| Crystal | Space group | Method | Remark | Result |
|---|---|---|---|---|
| Fe2NiSi3 | No. 65 | r2SCAN | - | unit-cell volume (Z = 2) 126.7 Å³ |
| PbTaO4 | No. 9 | r2SCAN+rVV10 | - | volume of the unit cell 639.4 Å³; number of atoms in the cell 48; volume per atom 13.32 Å³ |
| BaAgSbSe3 | No. 11 | PBEsol | - | volume of the unit cell (Z = 2) 325.7 Å³; volume per atom 27.14 Å³ |
| CdZnS2 | No. 156 | PET-OMat-S (machine-learned potential) | - | unit cell volume 92.43 Å³; number of formula units Z 1 |
| Hf3Zn2CoGa3 | No. 174 | PBEsol | - | conventional cell volume (Z = 1) 143.5 Å³ |
| MgHg4Te5 | I-4m2 | HSE06 | - | unit cell volume (20 atoms) 700.0 Å³; volume per atom 35.00 Å³ |
| MgIn2HfO6 | P-6m2 | MACE-MPA-0 (machine-learned potential) | - | unit cell volume 130.9 Å³; number of formula units Z 1; volume per atom 13.09 Å³ |
| Cs2LuGaO4 | No. 36 | r2SCANh | - | unit cell volume (32 atoms) 693.1 Å³ |
| VRuSi | No. 216 | PBEsol | - | cell volume V 181.2 Å³; number of atoms in the cell 12 |
| LiNi3(PO4)2 | No. 2 | r2SCAN+U | - | unit cell volume 130.8 Å³; number of atoms in the cell 14 |
| antiperovskite Ti3InC | - | r2SCAN | - | unit cell volume (5 atoms) 75.98 Å³ |
| KTlSn2Cl6 | No. 15 | r2SCAN+rVV10 | - | cell volume V 1164 Å³; number of formula units Z 4 |
| Mn2Fe5Co | No. 187 | r2SCAN | doubtful | cell volume (Z = 1) 101.2 Å³ |
| KLiSe | P4/nmm | HSE06 | - | unit cell volume (Z = 2) 146.5 Å³ |
| CoRhFeGa | No. 47 | HSE06 | - | unit-cell volume 51.74 Å³; number of formula units Z 1 |
| LiTlHgF6 | No. 163 | r2SCAN | - | unit cell volume 249.8 Å³; number of atoms in the cell 18; volume per atom 13.88 Å³ |
| 2H-WS2 | - | r2SCAN+rVV10 | - | unit cell volume (Z = 2) 108.7 Å³ |
| GeMo2N4 | Cm | r2SCAN | - | unit cell volume (Z = 12) 939.1 Å³; volume per atom 11.18 Å³ |
| Ag2Se | No. 63 | B1WC | - | volume of the unit cell 258.4 Å³; number of atoms in the cell 12; volume per atom 21.54 Å³ |
| Mn2MoN3 | No. 194 | r2SCAN | - | volume of the conventional unit cell 116.9 Å³; number of atoms in the cell 12; volume per atom 9.740 Å³ |
| V2MnRu3 | P4/mmm | MACE-MPA-0 (machine-learned potential) | not the ground state | unit cell volume (6 atoms) 82.87 Å³; volume per atom 13.81 Å³ |
| SnAsS | No. 2 | rev-vdW-DF2 | - | volume of the unit cell (6 atoms) 162.1 Å³; volume per atom 27.02 Å³ |
| MoRu7 | P-6m2 | GFN1-xTB (tight binding) | - | unit cell volume (Z = 1) 117.4 Å³; volume per atom 14.67 Å³ |
| NaLiS2 | P63/mmc | SevenNet-l3i5+D3(BJ) (machine-learned potential) | - | volume of the unit cell 147.2 Å³; number of formula units Z 2; volume per atom 18.40 Å³ |